Calculated properties

Formula  Space group  Method  Remark  Result
λ-tantalum(V) oxide  -  r2SCAN+rVV10  -  conventional cell volume (14 atoms) 171.1 Å³; volume per atom 12.22 Å³
ZnHgCl2  No. 140  r2SCAN+rVV10  -  cell volume 492.5 Å³; number of formula units Z 4
Ag2LaBa2  No. 12  r²SCAN  -  cell volume V 2938 Å³; number of formula units Z 16
Pb2SrBaO6  No. 123  MACE-MPA-0 (machine-learned potential)  -  conventional cell volume 160.9 Å³; number of atoms in the cell 10; volume per atom 16.09 Å³
Y3Sc3In2N8  P2/m  r²SCAN  -  unit cell volume 207.7 Å³; number of atoms in the cell 16
BiNa3O4  No. 13  r²SCAN  -  volume of the conventional unit cell (Z = 2) 207.2 Å³; volume per atom 12.95 Å³
Ir8Fe  No. 139  PET-OMat-S (machine-learned potential)  -  volume of the unit cell (18 atoms) 254.3 Å³
AlGaInN3  No. 107  r²SCAN  -  unit-cell volume 130.5 Å³; number of atoms in the cell 12
SnK2H5F  No. 107  DFT-LDA  -  unit cell volume 247.3 Å³; number of formula units Z 2
TiAsS4  P2/m  rev-vdW-DF2  -  volume of the unit cell (Z = 1) 117.7 Å³
Ni2YGeSb  No. 42  HSE  -  volume of the unit cell 350.2 Å³; number of atoms in the cell 20; volume per atom 17.51 Å³
InZnLu2  No. 123  HSE12s  -  unit cell volume 94.26 Å³; number of atoms in the cell 4
wolframite-type scandium orthotantalate  -  r²SCAN  -  unit-cell volume (Z = 2) 139.7 Å³; volume per atom 11.64 Å³
Ag3Ge5P6  No. 217  r2SCAN+rVV10  -  volume of the unit cell (56 atoms) 1096 Å³
ReAuO4  No. 82  r²SCAN  doubtful: it relaxed to a cell whose proportions differ from the given one's by over 8%  cell volume 216.0 Å³; number of atoms in the cell 12
Au2BaSiS4  No. 23  r2SCAN+rVV10  -  unit cell volume 383.7 Å³; number of formula units Z 2